* AgRbI2 (space group I-4m2), V_{Ag}[0], 36 atoms per supercell: hybrid DFT (HSE06) calculated largest energy gap near the Fermi level 3.340 eV, calculated HOMO-LUMO gap 0.000 eV
* SnY5Ge2 (space group I4/mcm): DFT (r2SCAN) 4d-projected electron count per Y site in the occupied bands 2.0, yttrium 4d band centre (filled states only, Fermi level at zero) -1.88 eV, 5s-projected electron count per Sn site in the occupied bands 1.4, tin 5s band centre (filled states only, Fermi level at zero) -7.58 eV, 5p-projected electron count per Sn site in the occupied bands 3.3, tin 5p band centre (filled states only, Fermi level at zero) -2.18 eV
* Bi2Ti2Na2O (space group I4/mmm): DFT (r2SCAN) electric field gradient Vzz at Na 0.22 ×10²¹ V/m², EFG asymmetry parameter η at the Na site 0.20, Na quadrupolar coupling constant CQ (absolute value) 0.543 MHz, highest-frequency Na NQR line 0.273 MHz, electric field gradient Vzz at Ti 4.58 ×10²¹ V/m², EFG asymmetry parameter η at the Ti site 0.29
* pyrite-type SnN2: DFT (r2SCAN) ΔEf 0.35 eV/atom
* Sc12Cu5In (space group Immm), (010) surface: DFT (r2SCAN) surface energy per unit area 1.47 J/m²
* Zr2N (space group I41/amd): DFT (r2SCAN) abs. cross section per particle volume (small sphere in water, 400–700 nm) 17 μm²/μm³, abs. cross section per particle volume (small sphere in water, 700–1350 nm) 4.9 μm²/μm³
* zincblende zinc sulfide (space group F-43m), Ru hopping between interstitial positions, neutral charge state, unpaired electrons: 2: DFT (r2SCAN) migration barrier for 3D percolation 0.65 eV
* MoFeSi (space group Pnma): DFT (r2SCAN) maximum atomic magnetic moment μ_max 2.43 μ_B, μ_0M_s 0.00 T, magnitude of the spin polarisation P at the Fermi energy 0.00 %, energy of the lowest non-ferromagnetic order relative to the ferromagnetic state -31 meV per magnetic atom
* Zr6GeAs3P2 (space group C2/m): DFT (r2SCAN) Zr–P nearest-neighbor distance 2.60 Å, Zr–Ge nearest-neighbor distance 2.70 Å, Zr–As nearest-neighbor distance 2.71 Å
* L21 TiCo2Ge: DFT (r2SCAN) bulk modulus B0 199 GPa
* ZrMo2O8 (zirconium molybdate) (space group C2/m): r2SCAN+D4 net magnetization 0.00 μB/atom
* Zn2ZrAl (space group Amm2): HSEsol calculated bandgap 0.00 eV